Simulation summary

The (110) face of Ir3Sn7 (Im-3m) (terminated by half a plane of Sn, with Ir beneath) was studied in DFT (r2SCAN), where its electron work function equals 4.36 eV.
The (001) face of Ba3BiO6 (P21/c) (O-terminated, with BaBi beneath) was studied in DFT (r2SCAN), where its electron work function equals 3.85 eV.
Within DFT (r2SCAN), the (11-20) face of BFe6Ge2 (P-62m) (Fe-terminated, with 2 Fe beneath) is found to have an electron work function of 3.97 eV.
Within DFT (r2SCAN), the (0001) surface of Zr7C4O2N2 (P-3m1) is found to have an electron work function of 4.74 eV.